Computed values

Compound; Case; Functional; Remark; Metastable (+1/0) charge transition level above the VBM [eV]; Metastable (+1/0) charge transition level below the CBM [eV]; Metastable (0/-1) charge transition level above the VBM [eV]; Metastable (0/-1) charge transition level below the CBM [eV]; Metastable (-1/-2) charge transition level above the VBM [eV]; Metastable (-1/-2) charge transition level below the CBM [eV]
A-type La2O3; C atom occupying a La lattice site; HSE; C_La can rearrange into a lower defect; 4.75; 0.55; 3.34; 1.96; 4.45; 0.86